Simulation summary

orthorhombic NpRhIr2B2 (space group Cmmm)
functional: DFT-r2SCAN
DOS at E_F with SOC: 0.43 per eV per atom

rhombohedral PuS (space group R-3m)
functional: DFT-r2SCAN
theoretical energy band gap: 0.00 eV
measured: PuS (Fm-3m): band gap = 0.24 eV

cubic Zr3GeTe3 (space group I4132)
functional: r2SCAN+rVV10
Zr–Ge nearest-neighbor distance: 2.69 angstrom
Zr–Te nearest-neighbor distance: 2.92 angstrom

tetragonal BaZrO3 (space group I4/mcm), +1.5% shear deformation between [110] and [001]
functional: rigid-ion Morse (force field)
remark: doubtful
energy difference ΔE with respect to the unstrained lattice: 0.859 meV atom⁻¹
shearing stress: 1.243 GPa

LaRh5SbP2 (space group P4/mmm)
functional: DFT-r2SCAN
Bader partial charge averaged over La sites: 1.60 e
Bader partial charge averaged over Rh sites: -0.40 e
Bader partial charge averaged over Sb sites: 0.63 e
Bader partial charge averaged over P sites: -0.11 e

monoclinic V3Hf2Ta3C8 (space group P2/m)
functional: MACE-MPA-0 (machine-learned potential)
bulk modulus K: 316 GPa

wurtzite CdO, +1.5% biaxial strain parallel to (10-10)
functional: DFT-PBEsol
energy difference ΔE with respect to the unstrained lattice: 1.638 meV atom⁻¹
mean in-plane normal stress in the tension-positive convention: 1.148 GPa

triclinic C16H10HgN4O2 (space group P-1)
functional: r2SCAN+rVV10
mercury 5d occupation number per atom: 9.8
occupied Hg 5d band centre relative to the VBM: -6.50 eV
carbon 2p occupation number per atom: 2.6
occupied C 2p band centre relative to the VBM: -5.26 eV
oxygen 2p occupation number per atom: 4.7
occupied O 2p band centre relative to the VBM: -3.36 eV

rhombohedral Lu3BiO6 (space group R-3)
functional: DFT-r2SCAN
density ρ: 9.263 g/cm3
avg. NN distance r_NN: 2.213 angstrom
length of lattice vector a: 9.534 angstrom
c-axis length: 11.34 angstrom
mean distance d_avg of the 6 nearest atoms from the Bi site: 2.341 angstrom

tetragonal Cs2NbI4F2 (space group I4/mmm)
functional: r2SCAN+rVV10
net spin moment: 0.00 Bohr magnetons per atom

trigonal Li3MgHg2 (space group P-3m1)
functional: DFT-r2SCAN
CIE 1976 lightness: 91
CIELAB a*: 1
b*: 0.00
C* (CIELAB color): 1

monoclinic FeTi2Si2(010) slab (space group C2/m), 5.6 Å slab
functional: r2SCAN+rVV10
remark: doubtful: it includes the strain energy of another functional's geometry
surface energy σ: 2.64 J/m2

orthorhombic CsH2F3 (space group P212121)
functional: DFT-r2SCAN
electron effective mass m*: 0.52 m₀

tetragonal TlCuO (space group I-4m2)
functional: DFT-r2SCAN
electron effective mass m*: 0.51 m₀

orthorhombic Cs6SF4 (space group Cmcm)
functional: r2SCAN+rVV10
electron effective mass m*: 0.49 m₀

monoclinic La6BiSe5 (space group C2/m)
functional: r2SCAN+rVV10
modulus of rigidity (G): 35.6 GPa
E-modulus: 91.5 GPa
Poisson ratio: 0.28
density ρ: 6.75 g/cm3
bulk modulus: 70.7 GPa
universal anisotropy index (5G_V/G_R + K_V/K_R − 6): 2.7

tetragonal Ag2BeGeS4 (space group I-4), F(S) center
functional: r2SCAN with HSE06 band edges
(+1/0) charge transition level above the VBM: 1.06 eV
(+1/0) charge transition level below the CBM: 1.60 eV
(0/−1) charge transition level above the VBM: 1.19 eV
(0/−1) charge transition level below the CBM: 1.47 eV

orthorhombic SrCo2O3 (space group Cmmm)
functional: DFT-PBEsol
ΔE_f: -1.45 eV atom⁻¹

orthorhombic Sr2TaO3N (space group Cmcm), electrons
functional: HSE06+SOC
thermopower S with 1e+18 carriers/cm³ at room temperature: -482 μV K⁻¹
thermopower S with 1e+19 carriers/cm³ at room temperature: -284 μV K⁻¹
thermopower S with 1e+20 carriers/cm³ at room temperature: -94 μV K⁻¹

trigonal CsScCdBr6(11-20) slab (space group P312), 3.5 Å slab
functional: HISS
E_vac − E_VBM: 7.64 eV

MgCd2Te3 (space group Cc)
functional: r2SCAN+rVV10 and r2SCAN
elastic tensor component C46: -5.2 GPa

wurtzite InBi
functional: DFT-r2SCAN
net spin moment: 0.00 Bohr magnetons per atom

orthorhombic Pd2Se3 (space group Cmcm)
functional: r2SCAN+rVV10
palladium 4d occupation number per atom: 9.0
occupied Pd 4d band centre relative to the VBM: -3.02 eV
selenium 4p occupation number per atom: 4.2
occupied Se 4p band centre relative to the VBM: -3.79 eV

orthorhombic SnICl (space group Pnma)
functional: DFT-HSE06
theoretical lowest direct bandgap: 3.16 eV
theoretical band gap in the presence of spin-orbit coupling: 2.96 eV